Simulation summary

At the DFT (r2SCAN) level, AuPdLa in Cmcm, #63 shows a volume of the conventional unit cell (Z = 4) of 276.4 Å³.
According to PET-OMat-S (machine-learned potential), Zn3HgS4 in P3m1, #156 has a volume of the conventional unit cell of 174.1 Å³, a number of formula units Z of 1 and a volume per atom of 21.76 Å³.
According to DFT (r2SCAN), Al2Sr2Si2P3N3 in P1, #1 has a volume of the conventional unit cell (Z = 1) of 203.0 Å³ and a volume per atom of 16.92 Å³.
According to DFT (PBEsol), ZnMgO2 in P6_3mc, #186 has a volume of the conventional unit cell (8 atoms) of 94.94 Å³.
According to DFT (r2SCAN), ZnCuAs in P-3m1, #164 has a volume of the conventional unit cell of 101.5 Å³ and a number of formula units Z of 2.
According to DFT (LDA), VW3CN in Imm2, #44 has a volume of the conventional unit cell of 137.6 Å³ and a number of formula units Z of 2.
At the r²SCAN-L level, NbCs2F4 in I4/mmm, #139 shows a volume of the conventional unit cell of 279.7 Å³ and a number of formula units Z of 2.
At the r²SCAN+rVV10 level, chalcopyrite silver gallium diselenide shows a volume of the conventional unit cell (16 atoms) of 391.5 Å³.
According to PET-OMat-S (machine-learned potential), Co3Ti5 in P4/mmm, #123 has a volume of the conventional unit cell (Z = 1) of 112.2 Å³.
At the DFT (r2SCAN) level, NaCl-type cesium chloride shows a volume of the conventional unit cell of 344.2 Å³ and a number of atoms in the cell of 8.
According to r²SCAN+rVV10, AgLuEuTe3 in Cmcm, #63 has a volume of the conventional unit cell of 698.6 Å³ and a number of formula units Z of 4.
According to r²SCAN+SOC, Pd2Lu2Si in Immm, #71 has a volume of the conventional unit cell (10 atoms) of 190.3 Å³.
At the BLYP level, Sn2GeS3 in Cm, #8 (remark: doubtful: it relaxed to a cell whose proportions differ from the given one's by over 8%) shows a volume of the conventional unit cell of 333.3 Å³ and a number of formula units Z of 2.
According to r²SCAN+rVV10, C5H5NO2 in P2_12_12_1, #19 has a volume of the conventional unit cell of 489.8 Å³ and a number of atoms in the cell of 52.
According to rSCAN, lithium gallium telluride in P-4m2, #115 has a volume of the conventional unit cell of 118.9 Å³, a number of atoms in the cell of 4 and a volume per atom of 29.73 Å³.
At the r²SCAN+rVV10 level, Mn2YbSb2 in P-3m1, #164 shows a volume of the conventional unit cell (5 atoms) of 125.5 Å³.